When C12H20N2O2 (space group P-1) is calculated with r²SCAN+rVV10, the energy separation between the two highest valence bands is 0.15 eV. When HfGeP (space group P4/nmm) is calculated with HSE06 hybrid DFT, the formation energy is -0.78 eV per atom. We ran r²SCAN+rVV10 on BiK4F (space group Cmcm) and found that its energy above the ground-state hull is 11 meV atom⁻¹, its energy of cohesion is 2.50 eV per atom, its D_calc is 3.21 g/cm3 and its E_form (SOC) is -1.307 eV per atom. When In4N2AsSb (space group Pmm2) is calculated with OFR2, the N(E) within ~0.4 eV of E_F is 0.228 states/eV per atom. When Ag6Cu (space group R-3m) (at 10 GPa) is calculated with OFR2, the N(E) within ~0.2 eV of E_F is 0.277 states/eV per atom. We ran r2SCAN meta-GGA on Sn2Ni (space group Fm-3m) and found that its CIE 1976 lightness is 86, its CIELAB red-green coordinate a* is -2, its CIELAB b* is 11 and its colour coordinate C* (CIELAB) is 11. When ZnMgS2 (space group Pna2_1) is calculated with r2SCAN meta-GGA, the electron effective mass along [001] is 0.24 m_e, the electron mass parallel to the b-axis is 0.26 m_e and the m_e* along a is 0.27 m_e. We ran r²SCAN+rVV10 on C2H8MnN10 (space group P2_1) and found that its manganese electric field gradient (V_zz) is 0.63 ×10²¹ V/m², its Mn quadrupolar asymmetry parameter η_Q is 0.26, its absolute value of the nuclear quadrupole coupling constant of manganese is 5.04 MHz and its Mn NQR frequency ν_NQR (highest line) is 1.49 MHz. When Hf3Al2N5 (space group P3m1) is calculated with r2SCAN meta-GGA (remark: the magnetic order is undecided), the max. atomic moment is 0.09 μ_B, the μ_0M is 0.00 T, the spin polarization ratio at the Fermi energy (absolute value) is 20 % and the energy change from FM to the most stable non-FM ordering is 3 meV per magnetic atom. When La on Ca's site in Ca4TiN4 (space group P-1) (site 2i at 0.26 0.77 0.52) is calculated with r²SCAN with HSE06 band edges (remark: further charges may be stable), the no-phonon line energy for hole trapping by the defect in charge state 0 is 2.24 eV, the Franck–Condon shift for hole capture at charge 0 is 0.54 eV, the mean phonon energy ħω for hole capture at q = 0 is 48 meV and the luminescence band maximum for radiative capture of a hole by the defect with charge 0 is 1.71 eV. When β1-InMg3 is calculated with r2SCAN meta-GGA, the orbital-resolved DOS at E_F for In 5s (eV⁻¹ per In atom) is 0.077 and the orbital-resolved DOS at E_F for In 5p (eV⁻¹ per In atom) is 0.65. When Sn3Sc2LuO6 (space group C2/m) is calculated with r2SCAN meta-GGA, the average bond length from Sc to its 6 closest atoms is 2.130 angstrom and the average bond length from Lu to its 6 closest atoms is 2.216 angstrom. We ran r²SCAN+rVV10 with HSE06 band edges on cubic antiperovskite Sr3BiN(100) deposited on tetragonal strontium tungstate (001) and found that its valence-band offset (Sr3BiN minus SrWO4) is 4.94 eV and its conduction-band offset (Sr3BiN minus SrWO4) is -0.29 eV. When UCoBa2O6 (space group Fm-3m) is calculated with r²SCAN+U and HSE06 (remark: has imaginary modes), the static dielectric constant is 18.2. We ran r2SCAN meta-GGA on carbon replacing nitrogen (C_N) (site 7 of 8) in Cr3Ti5N8 (space group P4mm) (12.5% C) and found that its N(E) within ~0.4 eV of E_F is 0.411 states/eV per atom, its spin polarization near the Fermi level is 13.89 %, its total spin moment m_s of the cell is 7.141 μ_B and its largest local magnetic moment (spin contribution) is 2.427 μ_B. We ran DFT (PBEsol) on W2Sc3Se (space group Immm) and found that its volume is 19.3 Å³/atom.